Calculated properties

## Y3Fe2Al4 in P-1
DFT-r2SCAN results
density: 4.68 g/cm³

## MgGa2SiN4 in Pmn21
r²SCAN+rVV10 results
density: 4.71 g/cm³
energy above competing phases: 6 meV/atom
cohesive energy: 5.05 eV/atom

## BeZnPb2As4 in I-4
DFT-r2SCAN results
density: 6.54 g/cm³
energy above competing phases: 80 meV/atom
states at Fermi level: 0.02 per eV per atom

## Y2Pt4GaSn3 in P-4m2
DFT-r2SCAN results
density: 11 g/cm³

## CaY4BiSe4 in I4/m
r²SCAN+rVV10 results
density: 6.01 g/cm³
energy above competing phases: 48 meV/atom
cohesive energy: 5.17 eV/atom
states at Fermi level: 0.36 per eV per atom

## Sc4Sb3S in Cmmm
DFT-PBEsol results
density: 5.30 g/cm³
energy above competing phases: 57 meV/atom
states at Fermi level: 0.33 per eV per atom

## Cu3Zn2Ga3S8 in P-4
DFT-r2SCAN results
density: 4.34 g/cm³
energy above competing phases: 3 meV/atom
cohesive energy: 3.70 eV/atom

## TlGa3Al4I16 in P2
DFT-r2SCAN results
density: 4.18 g/cm³
energy above competing phases: 6 meV/atom
cohesive energy: 2.57 eV/atom

## Cu2Au4O3 in C2
DFT-r2SCAN results
density: 13.43 g/cm³
energy above competing phases: 34 meV/atom
cohesive energy: 3.69 eV/atom
states at Fermi level: 0.26 per eV per atom

## Ca6Pd16Al7 in Fm-3m
DFT-r2SCAN results
density: 7.01 g/cm³
energy above competing phases: 7 meV/atom
cohesive energy: 4.39 eV/atom
states at Fermi level: 0.44 per eV per atom

## pyrochlore Lu2V2O7 in Fd-3m, -2.4% uniaxial strain along [110]
DFT-r2SCAN results
density: 7.790 g/cm³
mean distance to the nearest neighbour: 1.973 Å
shortest distance from V to its first shell of neighbours: 1.890 Å
longest distance from V to its first shell of neighbours: 1.951 Å
mean transverse strain: 0.780 %

## KVO2 in C2/m
r²SCAN+U results
density: 4.10 g/cm³
energy above competing phases: 34 meV/atom

## Ba4Ga2O7 in P21/c
DFT-r2SCAN results
density: 5.85 g/cm³
energy above competing phases: -41 meV/atom
cohesive energy: 5.25 eV/atom

## Cs4(CN)I3 in R3m
DFT-r2SCAN results
density: 4.10 g/cm³
energy above competing phases: 49 meV/atom
cohesive energy: 3.40 eV/atom

## MgAgAu4Zn2 in R-3m
DFT-r2SCAN results
density: 13.2 g/cm³

## CaY2Te3 in Immm
r²SCAN+rVV10 results
density: 5.60 g/cm³
energy above competing phases: 35 meV/atom
cohesive energy: 4.71 eV/atom
states at Fermi level: 0.43 per eV per atom

## Ga2GeO5 in P21/c, no spin
DFT-r2SCAN results
density: 5.74 g/cm³
cohesive energy: 4.94 eV/atom
lab value: Ga2GeO5 (Pnnm): density 4.98 g/cm³

## SrPt6As2 in Pa-3
DFT-r2SCAN results
density: 14.16 g/cm³
energy above competing phases: 51 meV/atom
cohesive energy: 5.17 eV/atom
states at Fermi level: 0.33 per eV per atom

## cesium lead tribromide in R-3c
DFT-HSE06 results
density: 4.636 g/cm³
mean distance to the nearest neighbour: 3.146 Å
lattice constant a: 8.449 Å
lattice constant c: 20.16 Å
shortest distance from Pb to another atom: 3.009 Å
lab value: CsPbBr3 (orthorhombic, Pnma): density 4.86 g/cm³

## FeCuAl in P4/nmm
DFT-r2SCAN results
density: 6.57 g/cm³
energy above competing phases: 26 meV/atom
cohesive energy: 4.25 eV/atom
states at Fermi level: 0.45 per eV per atom

## W9Re in P-1
DFT-r2SCAN results
density: 19.35 g/cm³
energy above competing phases: 14 meV/atom
cohesive energy: 7.91 eV/atom
states at Fermi level: 0.53 per eV per atom

## Ir2PdGe in Cmcm
DFT-r2SCAN results
density: 14.86 g/cm³
energy above competing phases: 195 meV/atom
cohesive energy: 5.64 eV/atom
states at Fermi level: 0.75 per eV per atom

## pyrochlore manganese pyroantimonate
r²SCAN+U results
density: 5.89 g/cm³
energy above competing phases: 33 meV/atom

## BiFeCl4 in Pban
DFT-r2SCAN results
density: 3.56 g/cm³
energy above competing phases: 38 meV/atom
cohesive energy: 3.05 eV/atom